crystal, space group, system, functional, remark, result, experiment
K4Sn9, P21/c, -, DFT-r2SCAN, -, formation energy -0.26 eV per atom, -
ZrW4Mo5, P4/mmm, -, DFT-HSE06, doubtful: it includes the strain energy of another functional's geometry, formation energy -0.01 eV per atom, -
YPd4Ge2, P42/mnm, -, DFT-r2SCAN, -, formation energy -0.74 eV per atom, -
ZnRu2O5, Pmn21, -, DFT-r2SCAN, -, density 6.70 g/cm³; energy above competing phases 16 meV/atom; cohesive energy 4.82 eV/atom; states at Fermi level 0.29 per eV per atom, -
YScSi2O7, C2, -, DFT-r2SCAN, -, electron Frohlich coupling 4.11; electron polaron binding 336 meV; electron polaron mass 5.5 m_e; mean longitudinal polar phonon 77 meV, -
TaWSSe3, P-3m1, "neutral V_S, 36-atom supercell, referenced to the pure elements", PET-MAD-S 1.6 (machine-learned potential), doubtful: it includes the strain energy of another functional's geometry, formation energy 3.96 eV, -
HfTiCrIr, I4/mmm, -, MACE-MPA-0 (machine-learned potential), -, transverse speed of sound in a polycrystal 2.191 km/s; elastic Debye temperature 292.1 K, -
La2AlSi2, Immm, -, DFT-HSE06, -, bulk modulus 75 GPa, -
Sc2GeTe, R-3m, "temperature: 300, mass of: Te, mass: 54.0", "Boltzmann equation in r2SCAN, with Te's mass set to 54", -, "mean width of the phonons, as a share of their frequency, at 300 K by the Boltzmann equation in r2SCAN, with one element's mass changed 0.59 %; share of the lattice thermal conductivity that is tunnelling between modes at 300 K by the Boltzmann equation in r2SCAN, with one element's mass changed 0.83 %; share of the heat-carrying phonons' scattering that is by four-phonon collisions at 300 K by the Boltzmann equation in r2SCAN, with one element's mass changed 12.5 %; free path beyond which half of the heat is carried at 300 K by the Boltzmann equation in r2SCAN, with one element's mass changed 26.7 nm", -
NiBr3, R-3, -, DFT-HSE06, -, computed gap of one spin 3.20 eV, -
zinc-blende ZnS, F-43m, -, HSE06+D3, -, highest phonon at Γ with LO-TO splitting 359 cm⁻¹; LO phonon at Γ 359 cm⁻¹, zone-centre LO phonon 352 cm⁻¹ (β)
Ba2SrSi6O12N2, P-3, -, DFT-r2SCAN, -, highest polar longitudinal frequency 1138 cm-1, -
K2CePaS4, P2/m, -, r2SCAN+rVV10, -, net magnetic moment 0.00 μB per atom, -
Sr2Ag4Zn3Sn, P-4m2, -, DFT-r2SCAN, -, unscreened plasma energy of free electrons 4.67 eV; least unscreened plasma energy over polarisations 3.67 eV; lowest plasmon 9.72 eV; plasmonic quality −ε1/ε2 at 633 nm 1.4; sunlight absorbed by an opaque piece 25 %; daylight through a 10 nm film 32 %, -
Ca2ZrMoO6, P-1, -, r2SCAN+U, -, electron mass (at 4° from [110]) 0.58 m_e; electron mass (at 4° from [1−10]) 0.66 m_e, -
YAuZnIn, F-43m, -, DFT-r2SCAN, -, unscreened plasma energy of free electrons 6.18 eV; lowest plasmon 12.56 eV; interband onset 0.38 eV; plasmonic quality −ε1/ε2 at 633 nm 0.77; sunlight absorbed by an opaque piece 34 %; daylight through a 10 nm film 23 %, -
Sr2LaSbO6, P21/c, -, DFT-r2SCAN, -, bulk modulus 130 GPa, -
NaFeTc2O8, C2/m, -, DFT-HSE06, -, computed band gap 0.00 eV, -
V-phase Sc2AlSi2, -, -, DFT-r2SCAN, -, highest phonon energy 54 meV, -
BeZn4Te5, R3m, "Bi_Zn (site 3 of 4), substitution level 1/16", DFT-r2SCAN, "doubtful: the moment doesn't fit the electron count, so bands are partly filled on this k-mesh", net spin moment of the cell 0.703 μB; largest spin moment on one atom 0.250 μB, -
TiTa, P4/nmm, -, DFT-r2SCAN, -, absorption of a small sphere in water (400 to 700 nm) 18 μm²/μm³; absorption of a small sphere in water (700 to 1350 nm) 4.5 μm²/μm³, -
MnSbO4, I41md, -, r2SCAN+U, -, formation energy -1.82 eV per atom, -
RbYTe2, R-3m, -, HLE17, -, hole mass (harmonic mean over directions) 0.469 m_e, -
TiIr3, Pm-3m, in the unit cell of TiNi3, HSE12s, -, lowest optical phonon at the zone centre (negative if imaginary) 212.9 cm⁻¹, -